DFT results

## CuBaO₂ [No. 123]
PBEsol+DMFT results
Sommerfeld constant: 1.996 mJ/(mol K²)

## LaAu [Cmcm]
r2SCAN results
E above hull: 0.0 meV/atom
cohesive energy per atom: 4.58 eV/atom
N(E_F): 0.63 per eV per atom
Sommerfeld constant without mass enhancement: 2.98 mJ/(mol K²)
crystal density: 10.06 g/cc
DFT+SOC formation energy: -0.929 eV/atom

## ordered CaGa₀.₅Al₃.₅ [No. 99]
r2SCAN results
E above hull: 0.0 meV/atom
cohesive energy per atom: 3.48 eV/atom
N(E_F): 0.30 per eV per atom
Sommerfeld constant without mass enhancement: 3.50 mJ/(mol K²)
crystal density: 2.72 g/cc

## PdCaBa₃O₆ [No. 167]
r2SCAN results
heat capacity at constant volume (50 K): 50 J/(mol K)
heat capacity at constant volume (100 K): 114 J/(mol K)
heat capacity at constant volume (200 K): 197 J/(mol K)
heat capacity at constant volume (298 K): 232 J/(mol K)
heat capacity at constant volume (600 K): 263 J/(mol K)
heat capacity at constant volume (1000 K): 270 J/(mol K)